rhombohedral InHgPS in No. 160 by PET-OMat-S (machine-learned potential) (remark: without LO-TO splitting) => highest zone-center phonon frequency 307 cm⁻¹